First-principles data

YbCmO4 in R-3m was studied in r²SCAN, where its mean interband ε2 from 800 to 2500 nm equals 9.8.

AlNbHf$_2$ in Cmcm (ε_[001] = -3%, uniaxial) was studied in r²SCAN, where its volume equals 19.1 Å³/atom.